At the DFT (r2SCAN) level, BaMgSe2 (space group Cmcm) shows a r2SCAN gap without SOC of 2.37 eV.
According to DFT (r2SCAN), Ag5SiO4 (space group Pnnm) has a r2SCAN gap without SOC of 0.84 eV.